Calculated properties

Q: What does r2SCAN+U+rVV10 give for K3Mo2Cl9 (P63/m)?
A: The energy offset ΔE to the next same-spin valence band is 0.00 eV.

Q: What does r2SCAN+U give for MgScVO4 (No. 12)?
A: The energy offset ΔE to the next same-spin valence band is 0.00 eV.

Task: estimate the r²SCAN result for BaNiScS3 (No. 2).
Answer: energy offset ΔE to the next same-spin valence band 0.19 eV

Q: What does r2SCAN+U give for NiAsO4·H2O (C2/c)?
A: The energy offset ΔE to the next same-spin valence band is 0.22 eV.

Q: What does r2SCAN+U+rVV10 give for Cs3Cr2Br9 (P63/mmc)?
A: The energy offset ΔE to the next same-spin valence band is 0.00 eV.

Q: What does r2SCAN+U give for iron(II) pyroborate (Fe2B2O5) (No. 1)?
A: The energy offset ΔE to the next same-spin valence band is 0.34 eV.

Task: estimate the r²SCAN result for Cm2H4Te (No. 166).
Answer: energy offset ΔE to the next same-spin valence band 0.14 eV

Task: estimate the r²SCAN result for BiSc2NpO8 (No. 65).
Answer: energy offset ΔE to the next same-spin valence band 0.37 eV

Q: What does r2SCAN+U+rVV10 give for K3Fe2Cl9 (No. 164)?
A: The energy offset ΔE to the next same-spin valence band is 0.00 eV.

Task: estimate the r²SCAN result for Cs2Cu(CO3)2 (C2/m).
Answer: energy offset ΔE to the next same-spin valence band 0.18 eV

Q: What does r2SCAN+U give for La2MgMnO6 (No. 12)?
A: The energy offset ΔE to the next same-spin valence band is 0.00 eV.

Q: What does r2SCAN+rVV10 give for CsGd2Ag3Te5 (No. 63)?
A: The energy offset ΔE to the next same-spin valence band is 0.00 eV.

Task: estimate the r2SCAN+rVV10 result for FrGdZnSe3 (Cmcm).
Answer: energy offset ΔE to the next same-spin valence band 0.01 eV

Task: estimate the r²SCAN result for CrRuP (No. 62).
Answer: energy offset ΔE to the next same-spin valence band 0.29 eV

Q: What does r2SCAN+rVV10 give for Na2CeUTe4 (No. 10)?
A: The energy offset ΔE to the next same-spin valence band is 0.00 eV.

Task: estimate the r2SCAN+U result for CuFe(PO4)2 (No. 11).
Answer: energy offset ΔE to the next same-spin valence band 0.00 eV